Calculated properties

According to hybrid DFT (HSE06), La₂Bi₂O₄SeS (Pm, monoclinic) has a crystal density of 7.003 g cm⁻³, a mean nearest-neighbor separation of 2.435 Å, an a-axis lattice constant of 6.726 Å, a b-axis lattice constant of 4.087 Å, a lattice constant c of 7.813 Å and a conventional unit-cell parameter β of 105.9 degrees. According to DFT (r2SCAN), AlB2-type ZrB₂ has an a-axis lattice constant of 3.167 Å, a lattice constant c of 3.553 Å, a crystal density of 6.073 g cm⁻³, a mean nearest-neighbor separation of 2.069 Å, a shortest B nearest-neighbour distance of 1.828 Å and a first-shell B bond distance (max.) of 1.828 Å. In the lab, ZrB2 (P6/mmm) shows a = 3.167, c = 3.529 Å and a density of 6.17 g/cm³ (AlB2 type). According to r2SCAN+rVV10, AmIF (P4/nmm) has a 11 component of the elastic stiffness tensor in Voigt notation of 71.7 GPa, a 12 component of the elastic stiffness tensor in Voigt notation of 22.9 GPa, a 13 component of the elastic stiffness tensor in Voigt notation of 23.2 GPa, a 33 component of the elastic stiffness tensor in Voigt notation of 18.9 GPa, a 44 component of the elastic stiffness tensor in Voigt notation of 23.3 GPa and a 66 component of the elastic stiffness tensor in Voigt notation of 27.2 GPa. According to DFT (PBEsol), Nb3Mn3C (Fd-3m) has a crystal density of 8.36 g cm⁻³, an energy relative to the most stable decomposition products of 29 meV per atom and a Fermi-level density of states of 0.79 per eV per atom. At the DFT (r2SCAN) level, La₅Pt₂O₁₂ (C2/m, monoclinic) shows a modulus of rigidity (G) of 53 GPa and a modulus of elasticity in tension of 140 GPa. At the DFT (r2SCAN) level, Ti2Pt2Zn (P4/mbm) shows a resistivity–mean free path product along the worst axis of 30.7 ×10⁻¹⁶ Ω m². At the r2SCAN + SOC level, electrons in CdZn₃Se₄ (P4̄m2, tetragonal) shows a S (300 K, doping 1e+18 cm⁻³) of -227 μV/K, a S (300 K, doping 1e+19 cm⁻³) of -78 μV/K and a S (300 K, doping 1e+20 cm⁻³) of -22 μV/K. According to DFT (r2SCAN), TbOsGa₃ (Pm3̄m, cubic) has a Tb 5d partial density of states at the Fermi level per eV per Tb atom of 0.29, an Os 5d partial density of states at the Fermi level per eV per Os atom of 0.85, a Ga 4s partial density of states at the Fermi level per eV per Ga atom of 0.059 and a Ga 4p partial density of states at the Fermi level per eV per Ga atom of 0.19. At the DFT (r2SCAN) level, YCoNiGa2 (I-4m2) shows a net magnetization of 0.00 Bohr magnetons per atom. At the DFT (r2SCAN) level, the (001) surface of SrCu2(BO3)2 (I-42m) (ending in half a plane of Sr over CuO) shows an on-site magnetic moment μ of the outermost Cu atoms of 0.64 μ_B. At the DFT (r2SCAN) level, Nb2N (Pbcn) (spin-orbit: if heavy) shows a ρ(300 K) for 8 nm × 8 nm wire (r2SCAN, SOC-corrected where applicable) of 32.8 μΩ-cm. At the r2SCAN+D3(BJ) level, Ga₄Se₃S (P6₃mc, hexagonal) (biaxially strained by +1.2% in the (0001) plane) shows a softest optical mode frequency at q = 0 (negative if unstable) of 12.81 cm⁻¹. At the DFT (r2SCAN) level, NbNiGe (Pnma, orthorhombic) shows a pressure coefficient of the highest-frequency mode of 3.0 cm-1/GPa, a Grüneisen parameter of the highest-frequency mode of 1.98, a lowest mode Grüneisen constant from 50 cm-1 upwards of 0.9 and a bulk modulus of elasticity of 203 GPa. At the DFT (r2SCAN) level, K₃ZrIr₂O₉ (P6₃/mmc, hexagonal) shows a root-mean-square displacement of K along one axis at 0 K of 0.059 Å, a root-mean-square displacement of Zr along one axis at 0 K of 0.034 Å, a root-mean-square displacement of Ir along one axis at 0 K of 0.026 Å and a root-mean-square displacement of O along one axis at 0 K of 0.058 Å. At the DFT (r2SCAN) level, Nb₅Mo₄Ni (P4/mmm, tetragonal) shows a volume per atom of 16.3 Å3/atom. At the hybrid DFT (HSE06) level, a nitrogen-on-sulfur substitution (N_{S}) in high-temperature GeS₂ (Wyckoff position 4e at (0.07, 0.17, 0.6)) shows an acceptor ionization energy (0/1-) of 1.42 eV and a (0/1-) level's depth below the conduction band minimum of 2.05 eV. At the r2SCAN+U level, K₂Co(SO₄)₂·6H₂O (P2₁/c, monoclinic) shows a magnetization of 0.11 T. At the r2SCAN and r2SCAN+rVV10 level, BaS₃ (P2₁2₁2, orthorhombic) shows a refractive index for light polarized along the a axis of 2.028, a n (E ∥ b) of 2.512 and a refractive index n_c (E ∥ c) of 2.519. At the hybrid DFT (HSE06) level, a magnesium-on-scandium substitution complexed with a nitrogen-on-oxygen substitution (Mg_{Sc}–N_{O}) in C-type Sc₂O₃ (remark: shallow levels aren't counted) shows a lowest stable charge state q_min of -2 e. At the r2SCAN+U level, SrNi₂O₄ (P2₁/m, monoclinic) shows a root-mean-square displacement of Sr along one axis at 0 K of 0.040 Å, a root-mean-square displacement of Ni along one axis at 0 K of 0.035 Å and a root-mean-square displacement of O along one axis at 0 K of 0.054 Å. According to hybrid DFT (HSE06), an indium-on-hafnium substitution complexed with a nitrogen-on-oxygen substitution (In_{Hf}–N_{O}) in m-HfO₂ has a metastable (3+/2+) level relative to the valence band maximum of 1.64 eV, a metastable (3+/2+) level's depth below the conduction band minimum of 4.05 eV, a metastable (2+/1+) level relative to the valence band maximum of 1.56 eV, a metastable (2+/1+) level's depth below the conduction band minimum of 4.12 eV, a metastable (1+/0) level relative to the valence band maximum of 2.23 eV and a metastable donor ionization energy (1+/0) of 3.45 eV. At the DFT (r2SCAN) level, CaAg₆F₈ (R3̄, rhombohedral) shows a highest infrared-active longitudinal optical mode frequency of 375 cm⁻¹. According to DFT (r2SCAN), Li₃Mg₄Cu (P4/mmm, tetragonal) has a minimum magnesium–copper bond distance d_min of 2.74 Å and a minimum lithium–magnesium bond distance d_min of 2.96 Å. According to r2SCAN+rVV10, Bi3Te2Se2 (C2/m) has a crystal density of 7.50 g cm⁻³, an energy relative to the most stable decomposition products of 75 meV per atom, a cohesive energy of 2.83 eV/atom and a Fermi-level density of states of 0.41 per eV per atom.